DFT results

formula  space group  method  result
WMoO4  P-1  HSEsol  total magnetic moment 0.00 μB/formula unit
InHfS4Cl  Pmmn  r2SCAN+rVV10  total spin moment per formula unit 0.00 μB